Within DFT-HSE06, rhombohedral ThNF [R-3m, #166] is found to have a unit cell volume (hexagonal axes, 18 atoms) of 280.9 Å³.